Computed values

ensemble Monte Carlo (on r2SCAN's valleys corrected by HSE06) gives MgZn2P2 (P-3m1, no. 164) (remark: with couplings borrowed from higher states) a fall of the electrons' velocity between the field of its maximum and twice that field of 27 %, a maximum drift velocity of electrons of 1.33 10⁷ cm/s, a field at which electrons reach 90% of their maximum velocity of 69 kV/cm, an electron mobility along the field by Monte Carlo of 280 cm²/(V s), a field at the electrons' peak velocity of 98 kV/cm and a mean energy of electrons at 100 kV/cm of 0.267 eV.